PET-OMAD-S (machine-learned potential) gives triclinic Al5P2AsSb2 in P1 a formation energy of -0.33 eV/atom.

When Sn (grey, Fd-3m) is measured, the formation enthalpy is -2.1 kJ/mol (298 K). r2SCAN gives bcc Sn in Im-3m (without spin polarization) a formation energy of 0.25 eV/atom.

HSE06 predicts that tetragonal Ge5C3 in P-4m2 (remark: doubtful: it includes the strain energy of another functional's geometry) has a formation energy of 1.18 eV/atom.

r2SCAN+rVV10 predicts that monoclinic Ra4IrI4 in C2/m has a formation energy of -1.36 eV/atom.

r2SCAN gives trigonal LaMn2N2 in P-3m1 a formation energy of -0.80 eV/atom.

LDA gives Pd2AuCu3 in P4/mmm a formation energy of -0.11 eV/atom.

r2SCAN+rVV10 predicts that orthorhombic Fr2CrAs2 in Ibam has a formation energy of -0.44 eV/atom.

PET-OMat-S (machine-learned potential) gives hexagonal Nb4N2SnS in P-6m2 a formation energy of -0.74 eV/atom.